Calculated properties

PBEsol gives AlN in P-6m2 a conventional cell volume (Z = 1) of 17.65 Å³ and a volume per atom of 8.825 Å³.